Computed values

Ag4Zn5 [I4/mmm] | DFT-r2SCAN | a-axis resistivity at 300 K 5.8 μΩ·cm | ρ_c(300 K) 5.2 μΩ·cm
PPtSm [P-6m2] | DFT-r2SCAN | a-axis resistivity at 300 K 39 μΩ·cm | ρ_c(300 K) 31 μΩ·cm